First-principles data

thorium tritelluride (space group P2₁/m), calculated at 600 K by r²SCAN+rVV10 => frequency at 50% cumulative lattice thermal conductivity 27 1/cm, frequency at 90% cumulative lattice thermal conductivity 68 1/cm
strontium zinc oxide (space group Pnma), point defect Li_Zn by DD-RSH-CAM (remark: further charges may be stable) => free-to-bound emission linewidth at 300 K (electron capture in charge state 0) 0.71 eV
Ba2Pd4GaGe3 (space group P-4m2) by r²SCAN => NN Pd–Ge separation 2.56 Å, NN Pd–Ga separation 2.60 Å, NN Ba–Ga separation 3.42 Å
Cu₃Li₂O₁₄Se₄ (space group C2/c) by r²SCAN+U => atomic volume 12.8 Å³ per atom
lithium mercury cadmium iodide (Li₂HgCdI₆) (space group R3) by r²SCAN+rVV10 => atomic volume 33.3 Å³ per atom
titanium oxide (Ti₅O₉) (space group C2/m), spin-orbit: if heavy by isotropic Eliashberg theory in r²SCAN => isotropic Eliashberg Tc 4.0 K
AlB2-type chromium diboride, (112̄0) plane strained biaxially by +1.5% by r²SCAN => lowest Γ-point phonon frequency excluding acoustic modes (imaginary reported as negative) 398.4 1/cm
titanium vanadium nitride (Ti₇V₆N₁₃) (space group R3̄) by r²SCAN => maximum atomic magnetic moment μ_max 1.41 Bohr magnetons, magnetic polarization J 0.00 T, abs(P(EF)) 0.00 %, energy change from FM to the most stable non-FM ordering -134 meV per magnetic atom
thorium cobalt silicide (Th₂CoSi₂) (space group C2/m) by r²SCAN => E_form -0.68 eV per atom
Ba₂GeK₄Sb₄ (space group Cc) by r²SCAN+rVV10 => NN Ge–Sb separation 2.68 Å, NN K–Sb separation 3.41 Å, NN Ba–Sb separation 3.52 Å
TiMo₆ intermetallic (space group Fmmm), (010)-oriented surface, 11.1 Å thick layer by LDA (remark: doubtful: it includes the strain energy of another functional's geometry) => E_surf 3.19 J/m2
zinc manganese tin oxide (ZnMn₂SnO₆) (space group R3), calculated at 600 K by r²SCAN+U => ω at 50% κph accumulation (100 nm grains) 72 1/cm, ω at 90% κph accumulation (100 nm grains) 191 1/cm